Simulation summary

| Crystal | Space group | Method | Result |
|---|---|---|---|
| MnNi$_{2}$Ga$_{3}$ | P4/mmm, #123 | r²SCAN | C11 181 GPa; C12 114 GPa; C13 121 GPa; C33 165 GPa; C44 90.9 GPa; C66 87.0 GPa |
| LaCoRuSi$_{2}$ | I$\bar{4}$m2, #119 | r²SCAN | elastic shear modulus 83.4 GPa; Young modulus 204 GPa; negative ratio of transverse to axial strain 0.22; volumetric mass density 6.94 g/cm^3; hydrostatic bulk modulus 116 GPa; universal anisotropy index (5G_V/G$_{R}$ + K$_{V}$/K$_{R}$ − 6) 0.60 |